DFT results

r2SCAN+U gives Cl4MnNa2 (Pbam) (at a temperature of 300 K) a cubic anharmonicity of the forces at classical thermal amplitudes as a percentage of the harmonic term of 27, a % of heat-carrying phonon scattering from 4ph processes of 16 and a percentage contribution of tunneling to thermal conductivity of 31. r2SCAN+U gives Cu4O4V (C2/m) (remark: the magnetic order is undecided) a maximum local moment m_max of 1.61 μ_B, a μ0M of 0.21 T, a Fermi-level spin polarization magnitude of 1 % and a ferromagnetic stabilization energy relative to the lowest competing magnetic order of 0.0 meV per magnetic atom. HSE06 gives olivine-type Ca2GeS4 a calculated band gap Eg of 3.7 eV. r²SCAN predicts that Ca2PtZn3 (P63/mmc) has a reflectivity at 450 nm of 56 %, a reflectivity at 550 nm of 59 %, a reflectivity at 633 nm of 59 % and a reflectivity at 650 nm of 59 %. r²SCAN predicts that CaCu2La (Amm2) has a ρλ product along the least favorable axis of 30.3 ×10⁻¹⁶ Ω m². r2SCAN+rVV10 predicts that C12H17OP (P21) has an elastic constant C46 of 2.3 GPa. r²SCAN predicts that Hf8C4N (R-3m) has a bulk elastic modulus of 168 GPa. HSE06 predicts that K3Np2RbSe6 (C2/m) has a calculated band gap Eg of 1.8 eV. r²SCAN predicts that Sr2Ni3IrGe4 (P-4m2) has a net spin moment μS from a spin-orbit calculation of 0.27 μB per formula unit. r2SCAN+rVV10 predicts that K3SiTe3 (C2/m) has a conduction-band effective mass of 0.62 mₑ. r2SCAN with spin–orbit coupling gives free carriers (electrons) in AuMgO2 (Cmmm) (remark: The undoped crystal's own electrons and holes change the coefficient by 10 μV/K or more up to 10²¹ per cm³ at 300 K, up to 10²¹ at 600 K and up to 10²¹ at 900 K, and the second set's often at heavier doping and lower temperature too. Those values, of which some even have their sign reversed, hang on the overlap, and on giving electrons and holes the same relaxation time. r2SCAN can close a real gap. HSE06 gives these bands a gap of 0.37 eV) a maximum PF/τ at 300 K of 11 ×10¹⁰ W/(m K² s), a maximum PF/τ at 600 K of 6.4 ×10¹⁰ W/(m K² s) and a maximum PF/τ at 900 K of 0.80 ×10¹⁰ W/(m K² s). r2SCAN+U predicts that F5LaV (C2/c) has a net magnetic moment μ of 0.4 μ_B/atom. r²SCAN predicts that NiRhZnGa (Pmmm) has a Ga 4s electron count per atom (filled states) of 1.2, a Ga 4s-band center vs. EF (occupied states) of -7.73 eV, a Ga 4p electron count per atom (filled states) of 2.5 and a Ga 4p-band center vs. EF (occupied states) of -4.45 eV. LDA predicts that CaRhCoP2 (I-4m2) has a net magnetic moment μ of 0.1 μ_B/atom. r2SCAN+rVV10 shifted to the HSE06 gap predicts that CuLaSe3Sn (P21/m) has a RI (long-wavelength limit) of 3.09, a high-frequency dielectric constant of 9.53, a refractive index at 589 nm of 3.67, an optical birefringence (λ → ∞) of 0.083, a 589 nm birefringence of 0.138 and a direct absorption onset at α = 1 μm⁻¹ of 1.95 eV. r2SCAN+rVV10 gives SSe4Zn5 (P3m1) a net magnetic moment μ of 0.0 μ_B/atom.